First-principles data

Y2SiO5 in P21/c, (100) surface, ending in O over YO
functional: r2SCAN meta-GGA
occupied surface-state level above the bulk VBM: 0.37 eV
energy of the lowest unoccupied surface state below the CBM: 0.34 eV
direction-averaged surface stress (tensile positive): 1.3 N/m

K2ReOCl5 (potassium oxopentachlororhenate(V)) in Pnma, (100) surface, top layer a half layer of O2Cl2, then Re, 2 Cl, 2 K, Cl, 2 Cl, Cl, 2 K, 2 Cl, Re and O2Cl2
functional: r2SCAN+rVV10
occupied surface-state level above the bulk VBM: 0.11 eV
direction-averaged surface stress (tensile positive): 0.1 N/m

C2H2AgClN2S2 in P212121, (010) surface, top layer H, then S, N and C
functional: r2SCAN+rVV10
occupied surface-state level above the bulk VBM: 0.31 eV
energy of the lowest unoccupied surface state below the CBM: 0.21 eV
direction-averaged surface stress (tensile positive): -0.2 N/m

NiAs2O6 in P-31m, (10-12) surface, ending in O over As
functional: r2SCAN+U
occupied surface-state level above the bulk VBM: 0.68 eV
direction-averaged surface stress (tensile positive): 1.4 N/m

MgCrF6 in R-3, (01-12) surface, ending in F over 2 F
functional: r2SCAN+U
occupied surface-state level above the bulk VBM: 0.36 eV
direction-averaged surface stress (tensile positive): 0.1 N/m

LiGdCl4 in I41/a, (101) surface, ending in Cl over Li
functional: r2SCAN meta-GGA
occupied surface-state level above the bulk VBM: 0.33 eV
direction-averaged surface stress (tensile positive): 0.3 N/m

Mg2OS in Pmmn, (101) surface, top layer S, then MgO
functional: r2SCAN meta-GGA
occupied surface-state level above the bulk VBM: 0.11 eV
energy of the lowest unoccupied surface state below the CBM: 0.66 eV
direction-averaged surface stress (tensile positive): 0.9 N/m

cubic perovskite KMnF3 in Pm-3m, (210) surface, ending in half a plane of KF over MnF2
functional: r2SCAN+U
occupied surface-state level above the bulk VBM: 0.25 eV
energy of the lowest unoccupied surface state below the CBM: 0.98 eV
direction-averaged surface stress (tensile positive): 0.4 N/m

Cs3NpO4(OH)2·3H2O in C2/c, (11-1) surface, top layer 2 H, then O (out of CsO2), H, 2 Cs, CsO (out of CsO2), O, OH, O3H, H, H and H
functional: r2SCAN meta-GGA
occupied surface-state level above the bulk VBM: 0.10 eV
direction-averaged surface stress (tensile positive): 0.3 N/m

SnS2O6F2 in P21/c, (001) surface, ending in O over O, S, F, O, F and Sn
functional: r2SCAN+rVV10
occupied surface-state level above the bulk VBM: 0.17 eV
energy of the lowest unoccupied surface state below the CBM: 0.30 eV
direction-averaged surface stress (tensile positive): 0.2 N/m

NiRuF6 in R-3, (0001) surface, top layer a half layer of Ni, then 3 F
functional: r2SCAN+U
occupied surface-state level above the bulk VBM: 0.36 eV
direction-averaged surface stress (tensile positive): -1.2 N/m